{"compound": "Ti4Nb5In2", "space_group": "C2/m", "method": "r²SCAN", "reflectance at 450 nm [%]": 52, "reflectance at 550 nm [%]": 57, "reflectance at 633 nm [%]": 60, "reflectance at 650 nm [%]": 60}
{"compound": "intermetallic Th2CuAuAl6", "space_group": "P4mm", "method": "r²SCAN", "reflectance at 450 nm [%]": 58, "reflectance at 550 nm [%]": 55, "reflectance at 633 nm [%]": 58, "reflectance at 650 nm [%]": 59}